Formula; Space group; Functional; dip position in the reflection spectrum [nm]; Reflectivity at the dip [%]
Sr2AgAu3Sb4; P-4m2; r2SCAN+rVV10; 670; 42